{"compound": "CuO", "space_group": "P42/mmc", "method": "BLYP", "ρλ figure of merit for basal-plane transport [10⁻¹⁶ Ω m²]": 17.57, "ρ0 × λ (∥ c) [10⁻¹⁶ Ω m²]": 8.771}
{"compound": "ordered Ba0.5Sr0.5PdP", "space_group": "P-3m1", "method": "GGA-PBEsol", "ρλ figure of merit for basal-plane transport [10⁻¹⁶ Ω m²]": 11.56, "Poisson's ratio (Voigt–Reuss–Hill average)": 0.321, "longitudinal sound velocity vl (polycrystalline) [km/s]": 4.458, "polycrystalline transverse sound velocity [km/s]": 2.288, "elastic-constant Debye temperature TD [K]": 270.4}
{"compound": "NaZrS2", "space_group": "R-3m", "method": "r²SCAN", "ρλ figure of merit for basal-plane transport [10⁻¹⁶ Ω m²]": 12.60, "ρ0 × λ (∥ c) [10⁻¹⁶ Ω m²]": 165.2}
{"compound": "Zn2Si", "space_group": "P-3m1", "system": "lattice parameters set to Zn2Ga values", "method": "GGA-PBEsol", "ρλ figure of merit for basal-plane transport [10⁻¹⁶ Ω m²]": 5.959, "ρ0 × λ (∥ c) [10⁻¹⁶ Ω m²]": 7.839}
{"compound": "ordered Ti0.25Zr0.75", "space_group": "P4/mmm", "system": "lattice parameters set to TiTa3 values", "method": "r²SCAN", "ρλ figure of merit for basal-plane transport [10⁻¹⁶ Ω m²]": 6.284, "ρ0 × λ (∥ c) [10⁻¹⁶ Ω m²]": 5.630}
{"compound": "MoRh", "space_group": "P4/mmm", "method": "GGA-PBEsol", "ρλ figure of merit for basal-plane transport [10⁻¹⁶ Ω m²]": 6.780, "ρ0 × λ (∥ c) [10⁻¹⁶ Ω m²]": 7.598}
{"compound": "TaW2Mo3", "space_group": "P4/mmm", "method": "GGA-PBEsol", "ρλ figure of merit for basal-plane transport [10⁻¹⁶ Ω m²]": 7.875, "ρ0 × λ (∥ c) [10⁻¹⁶ Ω m²]": 8.025, "Poisson's ratio (Voigt–Reuss–Hill average)": 0.297, "longitudinal sound velocity vl (polycrystalline) [km/s]": 5.612, "polycrystalline transverse sound velocity [km/s]": 3.017, "elastic-constant Debye temperature TD [K]": 399.9}
{"compound": "TaIrPtNi", "space_group": "I-4m2", "method": "r²SCAN+rVV10", "ρλ figure of merit for basal-plane transport [10⁻¹⁶ Ω m²]": 13.77, "ρ0 × λ (∥ c) [10⁻¹⁶ Ω m²]": 7.632}